Compound; Symmetry; expt.; Functional; Result
monoclinic strontium triarsenide; #12; -; r2SCAN+rVV10; "E above hull 19 meV atom⁻¹; energy of cohesion 3.51 eV atom⁻¹; density ρ 5.13 g/cc"
Na3Tl(NO3)4; R32; -; DFT-r2SCAN; "E above hull 17 meV atom⁻¹; energy of cohesion 3.81 eV atom⁻¹; density ρ 3.15 g/cc; formation enthalpy with spin-orbit coupling -0.873 eV atom⁻¹"
triclinic C12H11Fe2NO8S2; #2; -; r2SCAN+rVV10; "E above hull 276 meV atom⁻¹; energy of cohesion 4.95 eV atom⁻¹; density ρ 1.89 g/cc"
Rb2MgCdBi2; P-4m2; -; r2SCAN+rVV10; "E above hull 0.0 meV atom⁻¹; energy of cohesion 2.17 eV atom⁻¹; density ρ 5.71 g/cc; formation enthalpy with spin-orbit coupling -0.506 eV atom⁻¹"
CuNiP2O7; C2; -; r2SCAN+U; "E above hull 19 meV atom⁻¹; density ρ 4.20 g/cc"
monoclinic Zr5Ti7O24; #7; -; DFT-r2SCAN; "E above hull 13 meV atom⁻¹; energy of cohesion 7.08 eV atom⁻¹; density ρ 5.05 g/cc"
monoclinic C16H19OP; #7; -; r2SCAN+rVV10; "E above hull 111 meV atom⁻¹; energy of cohesion 4.85 eV atom⁻¹; density ρ 1.28 g/cc"
tetragonal AgCu3O4; #84; -; DFT-r2SCAN; "E above hull 35 meV atom⁻¹; energy of cohesion 3.84 eV atom⁻¹; density ρ 6.71 g/cc"
monoclinic Sc3Np(BO3)4; #5; -; DFT-r2SCAN; "E above hull 0.0 meV atom⁻¹; energy of cohesion 7.00 eV atom⁻¹; density ρ 4.57 g/cc; formation enthalpy with spin-orbit coupling -3.217 eV atom⁻¹"
LaSeF; P63/mmc; -; DFT-r2SCAN; "E above hull 0.0 meV atom⁻¹; energy of cohesion 5.79 eV atom⁻¹; density ρ 6.18 g/cc"
LiTcF6; Fm-3m; -; DFT-r2SCAN; "E above hull 14 meV atom⁻¹; energy of cohesion 4.19 eV atom⁻¹; density ρ 3.12 g/cc"
monoclinic C14H8Cl2CuO4; #14; -; r2SCAN+rVV10; "E above hull 288 meV atom⁻¹; energy of cohesion 5.23 eV atom⁻¹; density ρ 2.03 g/cc"
C10H6N2O4Se2; P21/c; -; r2SCAN+rVV10; "E above hull 301 meV atom⁻¹; energy of cohesion 5.12 eV atom⁻¹; density ρ 2.25 g/cc"
monoclinic CsCrH4; #12; -; DFT-r2SCAN; "E above hull 32 meV atom⁻¹; energy of cohesion 2.38 eV atom⁻¹; density ρ 3.37 g/cc"
orthorhombic Cs2ZnTe2; #72; -; r2SCAN+rVV10; "E above hull 0.0 meV atom⁻¹; energy of cohesion 2.73 eV atom⁻¹; density ρ 4.65 g/cc; formation enthalpy with spin-orbit coupling -1.075 eV atom⁻¹"
monoclinic Cu2Ga2Te3Se; #5; -; r2SCAN+rVV10; "E above hull 12 meV atom⁻¹; energy of cohesion 3.44 eV atom⁻¹; density ρ 5.93 g/cc; formation enthalpy with spin-orbit coupling -0.362 eV atom⁻¹"
trigonal RaBiAtO6; #149; -; DFT-r2SCAN; "E above hull 35 meV atom⁻¹; density ρ 7.32 g/cc; formation enthalpy with spin-orbit coupling -1.119 eV atom⁻¹"
monoclinic ZnVCl4; #10; -; r2SCAN+U+rVV10; "E above hull 6 meV atom⁻¹; density ρ 3.36 g/cc"
Cs6Au3I2Br; C2/m; -; r2SCAN+rVV10; "E above hull 82 meV atom⁻¹; energy of cohesion 2.73 eV atom⁻¹; density ρ 4.83 g/cc; formation enthalpy with spin-orbit coupling -0.985 eV atom⁻¹"
triclinic LiMn2SnO6; #1; -; r2SCAN+U; "E above hull 106 meV atom⁻¹; density ρ 5.35 g/cc; formation enthalpy with spin-orbit coupling -1.934 eV atom⁻¹"
orthorhombic Cs2HgPuCl6; #59; -; r2SCAN+rVV10; "E above hull 113 meV atom⁻¹; energy of cohesion 3.39 eV atom⁻¹; density ρ 4.00 g/cc; formation enthalpy with spin-orbit coupling -2.008 eV atom⁻¹"
trigonal cadmium monoxide; #156; "CdO (Fm-3m): density 8.15 g/cm³ (293 K, crystalline); CdO (rock salt, Fm-3m): cohesive energy 147.5 kcal/mol, or 3.198 eV per atom"; DFT-r2SCAN; "E above hull 84 meV atom⁻¹; energy of cohesion 3.13 eV atom⁻¹; density ρ 6.54 g/cc"
Cs2Mg2BiSb; P4mm; -; r2SCAN+rVV10; "E above hull 1 meV atom⁻¹; energy of cohesion 2.45 eV atom⁻¹; density ρ 4.88 g/cc; formation enthalpy with spin-orbit coupling -0.688 eV atom⁻¹"
monoclinic BaAgVS4; #11; -; r2SCAN+rVV10; "E above hull 45 meV atom⁻¹; energy of cohesion 4.43 eV atom⁻¹; density ρ 4.26 g/cc"